Crystal; Method; Remark; Result
MgTe2(110) [Pa-3] on top of AlInAs2(100) [P-4m2] [zincblende (110)]; r2SCAN+rVV10 with HSE06 band edges; -; "valence offset (film less substrate) -0.32 eV; conduction offset (film less substrate) 0.02 eV"
MgO(100) [Fm-3m] on top of BaF2(110) [Fm-3m]; r2SCAN+rVV10 with HSE06 band edges; -; "valence offset (film less substrate) 3.58 eV; conduction offset (film less substrate) 1.44 eV"
P63/mmc Al5C3N(0001) on P63/mmc MoSe2(0001); r2SCAN+rVV10 with HSE06 band edges; -; "valence offset (film less substrate) 0.447 eV; conduction offset (film less substrate) 1.35 eV"
BaZrN2(001) [P4/nmm] on top of InAs(110) [F-43m]; r2SCAN+rVV10 with HSE06 band edges; -; "valence offset (film less substrate) -0.289 eV; conduction offset (film less substrate) 1.40 eV"
LiCl(100) [Fm-3m] on top of InN(10-10) [P6_3mc]; r2SCAN+rVV10 with HSE06 band edges; -; "valence offset (film less substrate) -2.33 eV; conduction offset (film less substrate) 4.88 eV"
RbMnF3(100) [Pm-3m] on top of IrP3(100) [Im-3]; r2SCAN+rVV10 with HSE06 band edges; -; "valence offset (film less substrate) -2.18 eV; conduction offset (film less substrate) 2.61 eV"
CuInTe2(001) [I-42d] on top of CdSnAs2(100) [I-42d], fit 2; HSE; not checked against measurements; "valence offset (film less substrate) 0.55 eV; conduction offset (film less substrate) 1.20 eV"
InGaSb2(100) [P-4m2] [zincblende (110)] on top of Bi2SiO5(110) [Cmc2_1]; r2SCAN+rVV10 with HSE06 band edges; -; valence offset (film less substrate) 3.07 eV
ZrO2(11-1) [P2_1/c] on top of TaON(11-1) [P2_1/c]; r2SCAN+rVV10 with HSE06 band edges; -; "valence offset (film less substrate) -1.18 eV; conduction offset (film less substrate) 0.94 eV"
Pmn21 Cu2MgSiS4(110) on Pm-3m KHgF3(100); r2SCAN+rVV10 with HSE06 band edges; -; "valence offset (film less substrate) 1.18 eV; conduction offset (film less substrate) 2.12 eV"
Ag3PS4(100) [Pmn2_1] on top of SrMg2Bi2(10-11) [P-3m1]; r2SCAN+rVV10 with HSE06 band edges; -; "valence offset (film less substrate) -2.14 eV; conduction offset (film less substrate) -0.406 eV"
AlP(110) [F-43m] on top of SrUO4(11-20) [R-3m]; r2SCAN+rVV10 with HSE06 band edges; -; "valence offset (film less substrate) 2.25 eV; conduction offset (film less substrate) 1.15 eV"